compound, symmetry, theory, remark, formation energy per atom [eV per atom]
Ag2Zr, P6/mmm, DFT (r2SCAN), -, -0.06
BiCuCa, F-43m, r²SCAN+rVV10, -, -0.56
Nb2VO4, P1, r²SCAN+U, -, -2.49
BiSb5Se6Te3, P3m1, rev-vdW-DF2, -, -0.21
Rh3Ta2, Fdd2, hybrid DFT (HSE06), doubtful: it includes the strain energy of another functional's geometry, -0.66
Al3Cu2NiY3, P-62m, DFT (PBEsol), -, -0.52
Ti6C3N, C2, hybrid DFT (HSE06), -, -1.11
SrTiSb2, R-3m, DFT (PBEsol), -, -0.66
ordered MgGa1.5Al0.5O4, R3m, DFT (r2SCAN), -, -2.54
ScZrFeNi, F-43m, DFT (r2SCAN), -, -0.20
Lu2ZrS5, Pnma, r²SCAN+rVV10, -, -2.11
Al4Mn3Fe, P4/mmm, DFT (r2SCAN), -, -0.26
AuPt6Ni, P4/mmm, DFT (r2SCAN), -, -0.02
Rh3CoZr4, Pm, DFT (r2SCAN), -, -0.69
SrMg5Sn2, Immm, DFT (r2SCAN), -, -0.30
PuHgH2Cl8, P-1, r²SCAN+rVV10, -, -1.27